Calculated properties

| Compound | Symmetry | Case | Theory | Remark | Result |
|---|---|---|---|---|---|
| rhombohedral AgTaO3 (silver tantalate) | R-3c | Ta self-interstitial | r2SCAN with HSE06 band edges | - | number of unpaired electrons in the +5 charge state 0.00; number of unpaired electrons in the +4 charge state 1; number of unpaired electrons in the +1 charge state 0.00 |
| monoclinic BiBa2SbO6 | - | substitutional W impurity at the Sb site | r2SCAN with HSE06 band edges | further charges may be stable | number of unpaired electrons in the +1 charge state 0.00; number of unpaired electrons in the 0 charge state 1 |
| monoclinic ZnSr2SbP | P21/m | Zn vacancy defect | r2SCAN+rVV10 with HSE06 band edges | further charges may be stable | number of unpaired electrons in the +2 charge state 0.00; number of unpaired electrons in the 0 charge state 0.00; number of unpaired electrons in the -1 charge state 1; number of unpaired electrons in the -2 charge state 0.00 |
| triclinic MgGe2O5 | P-1 | O vacancy defect, 2i site at (0.12, 0.95, 0.25) | r2SCAN with HSE06 band edges | further charges may be stable | number of unpaired electrons in the +2 charge state 0.00; number of unpaired electrons in the 0 charge state 0.00; number of unpaired electrons in the -1 charge state 1 |